Calculated properties

formula	space group	functional	remark	result
SiGe2N4	Imma	DFT-PBEsol	-	cell volume V (28 atoms) 262.3 Å³
antifluorite Mg2Sn	Fm-3m	DFT (LDA)	-	volume of the conventional unit cell 294.5 Å³; number of atoms in the cell 12
MgMoF6	R-3	DFT-r2SCAN	doubtful: it relaxed to a cell whose proportions differ from the given one's by over 8%	unit-cell volume (hexagonal axes, Z = 3) 319.7 Å³
Na2AgSc3Se6	P-31m	r²SCAN+rVV10	-	unit cell volume 267.0 Å³; number of formula units Z 1
CaAl2Se2Te2	Cccm	DFT-PBEsol	-	unit cell volume 777.4 Å³; number of formula units Z 4
Si3C	R3m	PET-OMat-S (machine-learned potential)	-	volume of the conventional unit cell (hexagonal axes) 178.0 Å³; number of formula units Z 3
TcSi	P2_13	DFT-PBEsol	-	cell volume V (Z = 4) 105.7 Å³; volume per atom 13.21 Å³
VP2O7	Ama2	DFT-PBE	-	unit cell volume (Z = 4) 417.6 Å³
Sr2Ru2Al2B	I4/mmm	DFT-r2SCAN	-	volume of the unit cell 309.5 Å³; number of atoms in the cell 14; volume per atom 22.11 Å³
Li6CoSn2	P-62m	PET-OMat-S (machine-learned potential)	-	unit cell volume 160.8 Å³; number of formula units Z 1
RbCsO6	Cmmm	DFT-r2SCAN	-	unit cell volume (16 atoms) 315.1 Å³; volume per atom 19.70 Å³
B19 WIr	-	DFT-r2SCAN	-	conventional cell volume 59.48 Å³; number of atoms in the cell 4
ScNiP	Pnma	MACE-MPA-0 (machine-learned potential)	-	unit cell volume 167.8 Å³; number of atoms in the cell 12; volume per atom 13.98 Å³
Y2Mn3NiSi4	P-4m2	SevenNet-l3i5 (machine-learned potential)	-	unit cell volume 155.8 Å³; number of atoms in the cell 10
WSe3	P6/mmm	DFT-PBE	-	cell volume V 395.7 Å³; number of formula units Z 3; volume per atom 32.97 Å³
Hf2Ag	I4/mmm	DFT-r2SCAN	-	volume of the unit cell (6 atoms) 122.1 Å³; volume per atom 20.35 Å³
NaBi2	Fd-3m	DFT-PBEsol	-	cell volume (Z = 8) 803.5 Å³
Cs3SF	Pnma	DFT-PBE	-	unit cell volume 757.4 Å³; number of formula units Z 4
Ca2Ir5Ga2	R-3m	DFT-r2SCAN	-	volume of the conventional unit cell (hexagonal axes, 54 atoms) 936.4 Å³; volume per atom 17.34 Å³
MgGeO3 ilmenite	-	DFT-HSE06	-	cell volume V (hexagonal axes) 290.4 Å³; number of formula units Z 6
ErCoGa5	P4/mmm	MACE-MPA-0 (machine-learned potential)	-	volume of the conventional unit cell 120.7 Å³; number of atoms in the cell 7
VNi3N	Pm-3m	DFT-PBE	-	unit-cell volume (5 atoms) 54.59 Å³; volume per atom 10.92 Å³
Fe7Rh9	Pm-3m	DFT-r2SCAN	-	unit cell volume 216.6 Å³; number of atoms in the cell 16; volume per atom 13.54 Å³
AgGe2As3	Cc	DFT-HSE06	-	volume of the unit cell 573.5 Å³; number of atoms in the cell 24
MgIn2Se4	R-3m	DFT (LDA)	-	unit-cell volume (hexagonal axes) 555.1 Å³; number of atoms in the cell 21
ordered In0.5Ga0.5AlSe3	Cm	MACE-MPA-0 (machine-learned potential)	-	volume of the conventional unit cell (20 atoms) 585.2 Å³; volume per atom 29.26 Å³
Cd4S3O	Cm	DFT (LDA)	-	volume of the unit cell (Z = 2) 344.8 Å³; volume per atom 21.55 Å³
AgCuPdGe	F-43m	DFT-PBEsol	-	unit cell volume (Z = 4) 232.5 Å³
Mg3RhGa4	C2/m	DFT-r2SCAN	-	unit cell volume 289.1 Å³; number of atoms in the cell 16
CsBe4P3	P4/mmm	DFT-PBEsol	-	unit cell volume 132.4 Å³; number of atoms in the cell 8; volume per atom 16.56 Å³
Sr2TiZrO6	C2/m	HISS	-	cell volume V 253.6 Å³; number of formula units Z 2
Ni6CuAgGa4	I4/mmm	PET-MAD-S 1.6 (machine-learned potential)	doubtful: it relaxed to a cell whose proportions differ from the given one's by over 8%	volume of the conventional unit cell 289.6 Å³; number of atoms in the cell 24